Computed values

compound	space group	method	result
SrP<sub>3</sub>	C2/m, monoclinic	r²SCAN	cell volume 356.1 Å³; number of atoms in the cell 16; volume per atom 22.25 Å³
CaLa<sub>3</sub>Al<sub>8</sub>	P3m1, trigonal	r²SCAN	cell volume 266.4 Å³; number of atoms in the cell 12
MgRuGa	Pmmm, orthorhombic	LDA	cell volume (Z = 1) 52.29 Å³
GeAs2-type SiP<sub>2</sub>	-	PBE+D3(BJ)	cell volume 451.4 Å³; number of atoms in the cell 24
MgTi<sub>3</sub>O<sub>4</sub>	Cm, monoclinic	r2SCAN+U	cell volume 859.2 Å³; number of atoms in the cell 80
CuMn<sub>2</sub>InTe<sub>4</sub>	I-42m, tetragonal	PBE	cell volume 490.6 Å³; number of atoms in the cell 16
cuprite (Cu<sub>2</sub>O)	-	PBE+D3	cell volume (6 atoms) 77.24 Å³
RuCoAl<sub>2</sub>	P4/mmm, tetragonal	MACE-MPA-0 (machine-learned potential)	cell volume 50.65 Å³; number of formula units Z 1; volume per atom 12.66 Å³